When Ni2PdGa3 (P4/mmm) is calculated with DFT (r2SCAN), the Ni 3d orbital occupancy per atom is 8.9, the occupied Ni 3d band center relative to the Fermi level is -2.18 eV, the Pd 4d orbital occupancy per atom is 9.3, the occupied Pd 4d band center relative to the Fermi level is -3.77 eV, the Ga 4s orbital occupancy per atom is 1.0 and the occupied Ga 4s band center relative to the Fermi level is -7.87 eV.

We ran DFT (r2SCAN) on trihafnium tetranitride (Hf3N4) (#62) and found that its m_e* is 0.66 m0.

When Pt2AgGa2 (#164) is calculated with DFT (r2SCAN), the average DOS within approximately ±0.2 eV of the Fermi level is 0.323 states/eV per atom.

When CaBi2S4 (#166) is calculated with HSE06+D3(BJ), the volume per atom is 24 Å^3/atom.

When the (014) surface plane of cadmium metastannate (CdSnO3) (#62) is calculated with DFT (r2SCAN), the γ_surf is 1.4 J/m2.

When Pmmn CuTe(001) on P-421m BaSe3(100) is calculated with r2SCAN+rVV10 with HSE06 band edges (remark: this method failed a lab check: a barrier's change between two metals on one substrate), the Schottky barrier to the conduction band is 0.84 eV and the Schottky barrier to the valence band is 1.02 eV.

We ran r2SCAN shifted to the HSE06 gap on Cs2Cu3IrF12 (#166) and found that its real part of the refractive index at 589 nm with the electric field perpendicular to c is 1.73 and its index of refraction along c at a wavelength of 589 nm is 1.82.

We ran mBEEF on TiNi7 (#187) (lattice parameters set to VNi7 values) (remark: doubtful) and found that its average DOS within approximately ±0.2 eV of the Fermi level is 0.951 states/eV per atom and its spin polarization P close to the Fermi level is -64.87 %.

When KCdTlCl6 (#149) is calculated with PET-MAD-S 1.6 (machine-learned potential) (remark: without LO-TO splitting), the maximum zone-center phonon frequency (no LO-TO splitting) is 237 cm-1.

When SiP (R3m) is calculated with r2SCAN+rVV10, the hole effective mass in the ab plane is 1.9 m0 and the hole eff. mass (c direction) is 0.17 m0.

When Cu migration by the interstitial mechanism in Al2O3 (R-3c) (corundum, charge +1) is calculated with DFT (r2SCAN), the migration barrier in the (0 0 1) plane is 1.88 eV and the upper bound to the energy barrier for migration in three dimensions is 2.62 eV.

When La3Cu2Zn2P4 (P-3m1) is calculated with DFT (r2SCAN), the R(450 nm) is 37 %, the R(550 nm) is 37 %, the R(633 nm) is 40 % and the R(650 nm) is 40 %.

When delafossite palladium cobalt oxide (#166) is calculated with DFT (r2SCAN), the ρ is 8.01 g/cm³, the E_hull (compound itself excluded from the hull) is -79 meV/atom, the energy of cohesion is 4.70 eV per atom and the DOS at the Fermi level is 0.12 per eV per atom.

When the H_{i} defect in ZnAlPSe (#160) is calculated with r2SCAN with HSE06 band edges, the (−1/+1) defect level above the top of the valence band is 1.47 eV and the (−1/+1) defect level below the bottom of the conduction band is 1.44 eV.

We ran DFT (r2SCAN) on Y2Cu4ZnSi3 (P-4m2) and found that its average Bader volume per Y atom is 15.0 Å3, its average Bader volume per Cu atom is 15.0 Å3, its average Bader volume per Zn atom is 14.4 Å3 and its average Bader volume per Si atom is 17.8 Å3.

We ran DFT (r2SCAN) on BaC6 (#194) and found that its bulk elastic modulus is 146 GPa.

When Ba4BiSbAt2 (#10) is calculated with r2SCAN+rVV10, the electric field gradient (EFG) V_zz at bismuth nuclei is 11.1 ×10²¹ V/m², the η_Q(Bi) is 0.07, the magnitude of C_Q(Bi) is 113 MHz, the frequency of the uppermost Bi NQR line is 18.8 MHz, the electric field gradient (EFG) V_zz at antimony nuclei is 4.82 ×10²¹ V/m² and the η_Q(Sb) is 0.07.

We ran DFT (r2SCAN) on LaOsN3 (P21/c) and found that its volume per atom is 17 Å^3/atom.

We ran DFT (r2SCAN) on V2MnSi6 (C222) and found that its bulk elastic modulus is 182 GPa.

We ran DFT (r2SCAN) on AgAuTlBiCl6 (#146) and found that its calculated bandgap is 2.4 eV.

We ran rVV10 on a 2D sheet of tellurium(VI) oxide (TeO3) (#12) (3 layers thick) (remark: doubtful) and found that its harmonic mean of the directional hole effective masses is 7.251 m0.

We ran HSE06 with spin–orbit coupling on electrons in Ge4SeS3 (Pm) and found that its absolute Seebeck coefficient S(T = 900 K) at doping level N = 1e+18 cm⁻³ is -568 uV/K, its absolute Seebeck coefficient S(T = 900 K) at doping level N = 1e+19 cm⁻³ is -401 uV/K, its absolute Seebeck coefficient S(T = 900 K) at doping level N = 1e+20 cm⁻³ is -214 uV/K and its absolute Seebeck coefficient S(T = 900 K) at doping level N = 1e+21 cm⁻³ is -100 uV/K.

When mobile electrons in barium tetraborate (BaB4O7) (#62) is calculated with HSE06 with spin–orbit coupling, the maximum PF/τ at room temperature is 9.6 ×10¹⁰ W/(m K² s), the maximum PF/τ at 600 K is 19 ×10¹⁰ W/(m K² s) and the maximum PF/τ at 900 K is 25 ×10¹⁰ W/(m K² s).

We ran DFT (PBEsol) on Li2CaOTe (P4/mmm) and found that its lowest q = 0 optical phonon frequency ν_opt (minus sign if imaginary) is 92.57 cm-1, its mean high-frequency relative permittivity is 5.974 and its zero-frequency electronic refractive index (directional average) is 2.444.

When YPtZn2Ga (#44) is calculated with DFT (r2SCAN), the interband ε_2 at 0.5 eV is 76, the interband ε_2 at 0.75 eV is 42, the interband ε_2 at 1 eV is 30, the interband ε_2 at 1.25 eV is 29, the interband ε_2 at 1.5 eV is 24 and the interband ε_2 at 2 eV is 12.

When the 193Ir Mössbauer spectrum of Y4Ir4Ga (#12) is calculated with DFT (r2SCAN), the mean IS (vs. metallic Ir) is 1.61 mm/s.

When PbCrVO5 (C2/c) is calculated with r2SCAN+U shifted to the HSE06 gap, the long-wavelength limit of the optical refractive index n_∞ is 2.25, the high-frequency dielectric constant is 5.06, the 589 nm refractive index is 2.35, the long-wavelength birefringence is 0.078, the birefringence Δn at 589 nm is 0.092 and the V_d is 16.

We ran hybrid DFT (HSE06) on a Tb-for-Cu substitution in rhombohedral Cu1 S3 Sb1 (R-3) (remark: further charges may be stable; 4f levels left out) and found that its (+1/+2) defect level above the top of the valence band is 0.83 eV, its (+1/+2) defect level below the bottom of the conduction band is 0.04 eV, its (0/+1) defect level above the top of the valence band is 0.87 eV and its (0/+1) defect level below the bottom of the conduction band is 0.00 eV.

We ran r2SCAN+rVV10 on C10H10Br2Cl4CoN2 (#2) and found that its enthalpy of formation is -0.2 eV per atom.

We ran hybrid DFT (HSE06) on Au(BF4)F (#85) and found that its calculated lowest direct bandgap is 2.66 eV and its calculated band gap with SOC is 2.42 eV.

We ran DFT (r2SCAN) on Li4Pa3PuS8 (#166) and found that its volume per atom is 21 Å^3/atom.

When Ba6AuP3 (P21/m) is calculated with r2SCAN+rVV10, the E_hull is 71 meV/atom, the energy of cohesion is 3.81 eV per atom, the ρ is 4.80 g/cm³ and the spin-orbit-corrected formation energy per atom is -1.034 eV per atom.